{"compound": "Y4ZrSi", "space_group": "P4mm", "method": "r2SCAN", "cell volume (6 atoms) [Å³]": 167.0}
{"compound": "BaPtSn3", "space_group": "Fmm2", "method": "MS-PBEl", "cell volume [Å³]": 538.5, "number of formula units Z": 4}
{"compound": "GdYO2F2", "space_group": "C2/m", "method": "PBEsol", "cell volume [Å³]": 317.6, "number of atoms in the cell": 24, "volume per atom [Å³]": 13.23}
{"compound": "potassium tetrafluoroiodate (KIF4)", "space_group": "C2/m", "method": "PBE0", "cell volume [Å³]": 249.5, "number of atoms in the cell": 12}